{"formula": "CdS", "sg": "P63mc", "case": "In on Cd's site, site 2b at 1/3 2/3 0.17, in the growth that favours it most", "xc": "r2SCAN+rVV10 with HSE06 band edges", "formation energy E_f of the defect with charge +1 for a Fermi level at the top of the valence band [eV]": -1.66, "formation energy E_f of the defect with charge 0 for a Fermi level at the top of the valence band [eV]": 0.48}
{"formula": "Nb4Li2O11", "sg": "C2/m, no. 12", "case": "hole carriers", "xc": "HSE06+SOC", "remark": "The holes are so heavy that they may hop rather than move in bands, which the calculation assumes", "maximum power factor divided by relaxation time at 300 K [×10¹⁰ W/(m K² s)]": 14, "maximum power factor divided by relaxation time at 600 K [×10¹⁰ W/(m K² s)]": 16, "maximum power factor divided by relaxation time at 900 K [×10¹⁰ W/(m K² s)]": 16}
{"formula": "CuBiO3", "sg": "P21/c, no. 14", "xc": "r2SCAN", "Bi-projected ⟨ω_ph⟩ [cm^-1]": 102, "Cu-projected ⟨ω_ph⟩ [cm^-1]": 277, "O-projected ⟨ω_ph⟩ [cm^-1]": 414}
{"formula": "Fm-3m ScAs(100) grown on Fm-3m PaN(100)", "xc": "r2SCAN+rVV10", "work of separation W_sep [J/m^2]": 1.64, "d_min (film–substrate) [Å]": 2.88, "contact potential [eV]": 1.64}
{"formula": "AmAl2Cl8", "sg": "P2/c, no. 13", "xc": "r2SCAN+rVV10", "EFG V_zz (Al) [×10²¹ V/m²]": -0.56, "η of the EFG at Al": 0.43, "Al quadrupolar coupling magnitude [MHz]": 2.00, "highest ν_NQR(Al) [MHz]": 0.579}
{"formula": "PtMnCa2O6", "sg": "C2/m, no. 12", "xc": "r2SCAN+U", "Mn quadrupolar coupling magnitude [MHz]": 8.86, "highest ν_NQR(Mn) [MHz]": 2.61}
{"formula": "Pm-3m ScAl3(100) grown on I4/m Nb5Te4(110)", "xc": "r2SCAN+rVV10", "work of separation W_sep [J/m^2]": 1.16, "d_min (film–substrate) [Å]": 2.74, "contact potential [eV]": -0.0814}
{"formula": "CaZn7O8", "sg": "P3m1", "case": "+1.5% biaxial strain in the (10-10) plane", "xc": "SevenNet-l3i5 (machine-learned potential)", "strain energy E_s [meV per atom]": 2.630, "direction-averaged in-plane stress σ_ip (positive for tension) [GPa]": 2.173}
{"formula": "Ag2RhTi", "sg": "I4/mmm, no. 139", "case": "4.5 GPa", "xc": "r2SCAN", "lowest zone-centre optic mode frequency (negative when imaginary) [cm^-1]": 74.57}
{"formula": "MgZn3Se4", "sg": "P-43m", "xc": "r2SCAN", "hull distance [meV per atom]": 14, "cohesion energy [eV atom⁻¹]": 3.02, "density [g/cm³]": 4.71}
{"formula": "V3NbTe8", "sg": "R-3m, no. 166", "case": "2D sheet, 2 ML", "xc": "rVV10", "cleavage energy E_cl [J/m^2]": 0.35}
{"formula": "LuLa3Ba3O9", "sg": "R3, no. 146", "xc": "SevenNet-l3i5 (machine-learned potential)", "lowest zone-centre optic mode frequency (negative when imaginary) [cm^-1]": 54.11}